First-principles data

compound & symmetry & theory & result \\
\hline
La$_3$Pt$_2$Zn$_2$Si$_4$ & #71 & r2SCAN meta-GGA & La 5d projected DOS at the Fermi level (states/eV per La atom) 0.59; La 4f projected DOS at the Fermi level (states/eV per La atom) 0.071; Pt 5d projected DOS at the Fermi level (states/eV per Pt atom) 0.21; Zn 3d projected DOS at the Fermi level (states/eV per Zn atom) 0.007; Si 3p projected DOS at the Fermi level (states/eV per Si atom) 0.30 \\
Ga$_3$Bi$_2$ & #167 & r2SCAN+rVV10 & Ga 4s projected DOS at the Fermi level (states/eV per Ga atom) 0.11; Ga 4p projected DOS at the Fermi level (states/eV per Ga atom) 0.23; Bi 6s projected DOS at the Fermi level (states/eV per Bi atom) 0.054; Bi 6p projected DOS at the Fermi level (states/eV per Bi atom) 0.27 \\
Sc$_2$ZrGa$_2$ & #127 & r2SCAN meta-GGA & Sc 3d projected DOS at the Fermi level (states/eV per Sc atom) 1.00; Zr 4d projected DOS at the Fermi level (states/eV per Zr atom) 1.21; Ga 4s projected DOS at the Fermi level (states/eV per Ga atom) 0.012; Ga 4p projected DOS at the Fermi level (states/eV per Ga atom) 0.28 \\
Sr2SeBr2F & Ibam & r2SCAN+rVV10 & Sr 4d projected DOS at the Fermi level (states/eV per Sr atom) 0.043; Se 4p projected DOS at the Fermi level (states/eV per Se atom) 0.91; Br 4p projected DOS at the Fermi level (states/eV per Br atom) 0.008; F 2p projected DOS at the Fermi level (states/eV per F atom) 0.002 \\